At the r²SCAN level, Y2Zn12Ga5 in R-3m shows a width of hyperbolic range of 0.00 eV and a mean interband ε2 from 800 to 2500 nm of 71.